| formula | space group | method | volume [Å³ per atom] |
|---|---|---|---|
| WReO6 | P6/mmm | r2SCAN meta-GGA | 14.7 |
| cubic MgS2 | Pa-3, No. 205 | GGA-PBEsol | 18.6 |
| orthorhombic Fe2ZrS7 | Pmn21, No. 31 | r2SCAN+rVV10 | 16.8 |
| orthorhombic SrYAgTe3 | Cmcm, No. 63 | GGA-PBEsol | 29.5 |